{"compound": "triclinic C19H11Br2NO", "space_group": "#2", "method": "r²SCAN+rVV10", "conduction-band effective mass [mₑ]": 3.70}
{"compound": "tetragonal LiH4WNS4", "space_group": "#82", "method": "rVV10", "conduction-band effective mass [mₑ]": 0.92}
{"compound": "CsTlRe2O8", "space_group": "P-3m1", "method": "r²SCAN+rVV10", "conduction-band effective mass [mₑ]": 2.60}
{"compound": "CsLiHgTe2", "space_group": "I-4m2", "method": "HSE06", "conduction-band effective mass [mₑ]": 0.16}
{"compound": "rhombohedral Ga4AlSb5", "space_group": "#160", "method": "r²SCAN+rVV10", "conduction-band effective mass [mₑ]": 0.03}
{"compound": "FrYS2", "space_group": "P63/mmc", "method": "r²SCAN+rVV10", "conduction-band effective mass [mₑ]": 0.49}
{"compound": "tetragonal Na2MnSnSe4", "space_group": "#82", "method": "r2SCAN", "conduction-band effective mass [mₑ]": 0.44}
{"compound": "monoclinic Ca2PbSnS4", "space_group": "#10", "method": "r2SCAN", "conduction-band effective mass [mₑ]": 0.34}
{"compound": "orthorhombic RbWSbO6", "space_group": "#46", "method": "r2SCAN", "conduction-band effective mass [mₑ]": 2.10}
{"compound": "BaSb2O6", "space_group": "C2/m", "method": "r2SCAN", "conduction-band effective mass [mₑ]": 0.45}
{"compound": "monoclinic GaS", "space_group": "#12", "method": "r²SCAN+rVV10", "conduction-band effective mass [mₑ]": 0.37}
{"compound": "trigonal NaAgPuCl6", "space_group": "#163", "method": "r²SCAN+rVV10", "conduction-band effective mass [mₑ]": 29.00}